First-principles data

Ca2ZnNiRu [Cm]
functional: r²SCAN+rVV10
remark: another spin order may be lower
magnetic moment: 0.94 μB per formula unit

Lu-Mo-Fe-Ni compound LuMo3Fe5Ni4 [No. 8]
functional: DFT-PBE
magnetic moment: 0.00 μB per formula unit

Fe3GeN [No. 63]
functional: DFT (r2SCAN)
magnetic moment: 0.00 μB per formula unit

Mn2SbO6As [No. 62]
functional: r²SCAN+U
magnetic moment: 0.00 μB per formula unit

WOSCl2 [Imm2]
functional: r²SCAN+rVV10
magnetic moment: 0.00 μB per formula unit